Simulation summary

When holes in the valence band of Ba1 Hf1 O8 P2 [No. 12] is calculated with r2SCAN + spin-orbit coupling, the Seebeck coefficient α for a doping density of 1e+18/cm³ at 600 K is 794 uV/K, the Seebeck coefficient α for a doping density of 1e+19/cm³ at 600 K is 595 uV/K, the Seebeck coefficient α for a doping density of 1e+20/cm³ at 600 K is 397 uV/K and the Seebeck coefficient α for a doping density of 1e+21/cm³ at 600 K is 202 uV/K.
When mobile electrons in tetragonal BaC2 [No. 139] is calculated with HSE06 + spin-orbit coupling, the Seebeck coefficient α for a doping density of 1e+18/cm³ at 600 K is -570 uV/K, the Seebeck coefficient α for a doping density of 1e+19/cm³ at 600 K is -373 uV/K, the Seebeck coefficient α for a doping density of 1e+20/cm³ at 600 K is -185 uV/K and the Seebeck coefficient α for a doping density of 1e+21/cm³ at 600 K is -55 uV/K.
We ran r2SCAN + spin-orbit coupling on holes in the valence band of ordered AgIn0.5Ga0.5Te2 [No. 121] (remark: The undoped crystal's own electrons and holes change the coefficient by 10 μV/K or more up to 10¹⁸ per cm³ at 300 K, up to 10¹⁹ at 600 K and up to 10²⁰ at 900 K, and the second set's often at heavier doping and lower temperature too. Those values, of which some even have their sign reversed, hang on the gap, and on giving electrons and holes the same relaxation time. r2SCAN usually makes a gap too narrow. HSE06 gives these bands a gap of 0.43 eV) and found that its Seebeck coefficient α for a doping density of 1e+18/cm³ at 600 K is -83 uV/K, its Seebeck coefficient α for a doping density of 1e+19/cm³ at 600 K is 166 uV/K, its Seebeck coefficient α for a doping density of 1e+20/cm³ at 600 K is 174 uV/K and its Seebeck coefficient α for a doping density of 1e+21/cm³ at 600 K is 75 uV/K.
We ran HSE06 + spin-orbit coupling on mobile electrons in Ga2 Se1 Te2 [No. 9] and found that its Seebeck coefficient α for a doping density of 1e+18/cm³ at 600 K is -557 uV/K, its Seebeck coefficient α for a doping density of 1e+19/cm³ at 600 K is -367 uV/K, its Seebeck coefficient α for a doping density of 1e+20/cm³ at 600 K is -220 uV/K and its Seebeck coefficient α for a doping density of 1e+21/cm³ at 600 K is -111 uV/K.
We ran r2SCAN + spin-orbit coupling on mobile electrons in F4 H3 K1 [No. 167] and found that its Seebeck coefficient α for a doping density of 1e+18/cm³ at 600 K is -516 uV/K, its Seebeck coefficient α for a doping density of 1e+19/cm³ at 600 K is -319 uV/K and its Seebeck coefficient α for a doping density of 1e+20/cm³ at 600 K is -140 uV/K.
We ran HSE06 + spin-orbit coupling on holes in ThAl4C4 [I4/m] and found that its Seebeck coefficient α for a doping density of 1e+18/cm³ at 600 K is -80 uV/K, its Seebeck coefficient α for a doping density of 1e+19/cm³ at 600 K is 292 uV/K, its Seebeck coefficient α for a doping density of 1e+20/cm³ at 600 K is 261 uV/K and its Seebeck coefficient α for a doping density of 1e+21/cm³ at 600 K is 116 uV/K.
When mobile electrons in B3 Ba3 In1 O9 [No. 148] is calculated with r2SCAN + spin-orbit coupling, the Seebeck coefficient α for a doping density of 1e+18/cm³ at 600 K is -529 uV/K, the Seebeck coefficient α for a doping density of 1e+19/cm³ at 600 K is -333 uV/K, the Seebeck coefficient α for a doping density of 1e+20/cm³ at 600 K is -152 uV/K and the Seebeck coefficient α for a doping density of 1e+21/cm³ at 600 K is -24 uV/K.
We ran HSE06 + spin-orbit coupling on holes in the valence band of paralstonite Ba0.5Ca0.5CO3 and found that its Seebeck coefficient α for a doping density of 1e+18/cm³ at 600 K is 756 uV/K, its Seebeck coefficient α for a doping density of 1e+19/cm³ at 600 K is 558 uV/K, its Seebeck coefficient α for a doping density of 1e+20/cm³ at 600 K is 360 uV/K and its Seebeck coefficient α for a doping density of 1e+21/cm³ at 600 K is 161 uV/K.
We ran r2SCAN + spin-orbit coupling on mobile electrons in Ag2 Ba1 Ge1 S1 Te3 [No. 1] (remark: The undoped crystal's own electrons and holes change the coefficient by 10 μV/K or more up to 10¹⁹ per cm³ at 600 K and up to 10¹⁹ at 900 K, and the second set's often at heavier doping and lower temperature too. Those values hang on the gap, and on giving electrons and holes the same relaxation time. r2SCAN usually makes a gap too narrow. HSE06 gives these bands a gap of 0.65 eV) and found that its Seebeck coefficient α for a doping density of 1e+18/cm³ at 600 K is -94 uV/K, its Seebeck coefficient α for a doping density of 1e+19/cm³ at 600 K is -255 uV/K, its Seebeck coefficient α for a doping density of 1e+20/cm³ at 600 K is -120 uV/K and its Seebeck coefficient α for a doping density of 1e+21/cm³ at 600 K is -55 uV/K.
We ran HSE06 + spin-orbit coupling on mobile electrons in Se3 Tl2 [No. 15] and found that its Seebeck coefficient α for a doping density of 1e+18/cm³ at 600 K is -524 uV/K, its Seebeck coefficient α for a doping density of 1e+19/cm³ at 600 K is -332 uV/K, its Seebeck coefficient α for a doping density of 1e+20/cm³ at 600 K is -170 uV/K and its Seebeck coefficient α for a doping density of 1e+21/cm³ at 600 K is -69 uV/K.
We ran HSE06 + spin-orbit coupling on holes in the valence band of Be1 Se2 Zn1 [No. 122] and found that its Seebeck coefficient α for a doping density of 1e+18/cm³ at 600 K is 597 uV/K, its Seebeck coefficient α for a doping density of 1e+19/cm³ at 600 K is 400 uV/K, its Seebeck coefficient α for a doping density of 1e+20/cm³ at 600 K is 213 uV/K and its Seebeck coefficient α for a doping density of 1e+21/cm³ at 600 K is 84 uV/K.
When holes in PbZrS3 [Pnma] is calculated with HSE06 + spin-orbit coupling, the Seebeck coefficient α for a doping density of 1e+18/cm³ at 600 K is 625 uV/K, the Seebeck coefficient α for a doping density of 1e+19/cm³ at 600 K is 427 uV/K, the Seebeck coefficient α for a doping density of 1e+20/cm³ at 600 K is 235 uV/K and the Seebeck coefficient α for a doping density of 1e+21/cm³ at 600 K is 75 uV/K.
When electrons in LiHoO2 [P21/c] is calculated with hybrid DFT (HSE06), the Seebeck coefficient α for a doping density of 1e+18/cm³ at 600 K is -484 uV/K, the Seebeck coefficient α for a doping density of 1e+19/cm³ at 600 K is -289 uV/K and the Seebeck coefficient α for a doping density of 1e+20/cm³ at 600 K is -118 uV/K.
We ran HSE06 + spin-orbit coupling on mobile electrons in B3 H18 Li1 Mg1 N2 [No. 176] and found that its Seebeck coefficient α for a doping density of 1e+18/cm³ at 600 K is -582 uV/K, its Seebeck coefficient α for a doping density of 1e+19/cm³ at 600 K is -385 uV/K, its Seebeck coefficient α for a doping density of 1e+20/cm³ at 600 K is -206 uV/K and its Seebeck coefficient α for a doping density of 1e+21/cm³ at 600 K is -89 uV/K.
When holes in the valence band of ordered Cd0.2Zn0.8Se [No. 160] is calculated with r2SCAN + spin-orbit coupling, the Seebeck coefficient α for a doping density of 1e+18/cm³ at 600 K is 532 uV/K, the Seebeck coefficient α for a doping density of 1e+19/cm³ at 600 K is 336 uV/K, the Seebeck coefficient α for a doping density of 1e+20/cm³ at 600 K is 162 uV/K and the Seebeck coefficient α for a doping density of 1e+21/cm³ at 600 K is 67 uV/K.
We ran r2SCAN + spin-orbit coupling on mobile electrons in Li2 O5 Si1 Ti1 [No. 129] and found that its Seebeck coefficient α for a doping density of 1e+18/cm³ at 600 K is -781 uV/K, its Seebeck coefficient α for a doping density of 1e+19/cm³ at 600 K is -583 uV/K, its Seebeck coefficient α for a doping density of 1e+20/cm³ at 600 K is -385 uV/K and its Seebeck coefficient α for a doping density of 1e+21/cm³ at 600 K is -193 uV/K.